[DFT-r2SCAN] ScVO2(SeO3)2 in P21/c: quadrupole coupling size (V) = 5.37 MHz, highest NQR line (V) = 1.15 MHz
[PBEsol+DMFT] Ta10IrPd in #2: largest lasting moment of a d shell in the paramagnet = 0.031 μB, largest instantaneous moment of a d shell = 0.870 μB, mass enhancement of the quasiparticles = 1.003
[r2SCAN+rVV10 shifted to the HSE06 gap] BSe in #166: refractive index at long wavelengths = 2.59, electronic permittivity = 6.72, refractive index at 589 nm = 2.71, birefringence at long wavelengths = 0.454, birefringence at 589 nm = 0.511, Abbe number = 19
[DFT-PBEsol] ZnHgTi2O6 in R3, +2.4% uniaxial strain along [0001]: energy relative to the unstrained cell = 3.094 meV/atom, uniaxial stress, positive in tension = 3.711 GPa
[DFT-r2SCAN] La3AuZn3 in #44: interband ε2 (3 eV) = 6.5, interband ε2 (5 eV) = 6.8
[DFT-PBEsol] Ag2Zn in #139: lowest optical phonon at the zone centre (negative if imaginary) = 97.28 cm⁻¹
[DFT-r2SCAN] Cd5(BO3)3F in #8: mean electron effective mass = 0.39 m_e
[r2SCAN+U] Ba4LaMn3O12 in R-3m: rms displacement at 298 K (Ba, c) = 0.109 Å, rms displacement at 298 K (Ba, perpendicular to c) = 0.090 Å, rms displacement at 298 K (La, c) = 0.067 Å, rms displacement at 298 K (La, perpendicular to c) = 0.077 Å, rms displacement at 298 K (Mn, c) = 0.074 Å, rms displacement at 298 K (Mn, perpendicular to c) = 0.070 Å
[DFT-r2SCAN] CaYAu4Zn2 in #123: unscreened plasma energy of free electrons = 6.38 eV, least unscreened plasma energy over polarisations = 6.32 eV, lowest plasmon = 11.91 eV, plasmonic quality −ε1/ε2 at 633 nm = 2.4, sunlight absorbed by an opaque piece = 20 %, daylight through a 10 nm film = 43 %
[DFT-r2SCAN] DyMgGa in #189: density = 6.38 g/cm³, energy above competing phases = -51 meV/atom, states at Fermi level = 0.11 per eV per atom
[DFT-r2SCAN] ScPtZn3 in #221: wavelength (dip in reflectance) = 420 nm, reflectance (dip in reflectance) = 37 %
[DFT-r2SCAN] ZrSiO4 in I41/amd, La on Zr's site next to N on O's site: binding energy (positive if they attract) (La_Zr(-1) + N_O(+2) → La_Zr–N_O(+1)) = 0.79 eV, binding energy (positive if they attract) (La_Zr(-1) + N_O(+1) → La_Zr–N_O(0)) = 0.29 eV, binding energy (positive if they attract) (La_Zr(-1) + N_O(0) → La_Zr–N_O(-1)) = -0.17 eV, binding energy (positive if they attract) (La_Zr(-1) + N_O(-1) → La_Zr–N_O(-2)) = -0.61 eV